CdHgZnS3 [P3m1, trigonal] by Stillinger-Weber (force field) => cell volume 138.6 Å³, number of formula units Z 1, volume per atom 23.11 Å³
MnAg4Au4 [I4/mmm, tetragonal] by r²SCAN => cell volume 310.1 Å³, number of formula units Z 2
CaAg2GeSe4 [P-42m] by r²SCAN => cell volume (Z = 1) 222.5 Å³, volume per atom 27.81 Å³
Cd4BeSTe4 [R3m, rhombohedral] by HSE => cell volume (hexagonal axes) 918.0 Å³, number of atoms in the cell 30
RbCd4P2Sb [R-3m, rhombohedral] by HSE => cell volume (hexagonal axes) 665.2 Å³, number of atoms in the cell 24
DyTlVO4 [P4/nmm, tetragonal] by PBE+U => cell volume (14 atoms) 209.6 Å³
CsCl-type LaAs by r2SCAN+rVV10 => cell volume 51.72 Å³, number of atoms in the cell 2
K3InBr4 [I4/mmm, tetragonal] by GGA-PBEsol => cell volume 558.5 Å³, number of atoms in the cell 16, volume per atom 34.91 Å³
ScIn2S4 [Imma] by r2SCAN+rVV10 => cell volume (Z = 4) 645.1 Å³, volume per atom 23.04 Å³
Li2GaBO4 [Pc, monoclinic] by r²SCAN => cell volume (Z = 2) 142.2 Å³, volume per atom 8.890 Å³
Cd2I3Cl3 [C2, monoclinic] by N12 => cell volume 825.7 Å³, number of atoms in the cell 16
CdSnAsSb [Cc] by GGA-PBEsol => cell volume 496.1 Å³, number of formula units Z 4
Al6PAs3Sb2 [P3m1, trigonal] by r²SCAN => cell volume (12 atoms) 234.5 Å³
Mg2TaN3 [Cc, monoclinic] by GGA-PBE => cell volume 254.9 Å³, number of formula units Z 4, volume per atom 10.62 Å³
Li2CeYSe4 [C2/m, monoclinic] by GGA-PBEsol => cell volume (Z = 2) 367.9 Å³
BaPbZr2O6 [P4/mmm, tetragonal] by GGA-PBEsol => cell volume (Z = 1) 144.7 Å³, volume per atom 14.47 Å³